DFT results

As2S2Se (Pnnm) by PET-OMAD-S+D3(BJ) (machine-learned potential) (remark: doubtful) => energy of formation -0.1 eV/atom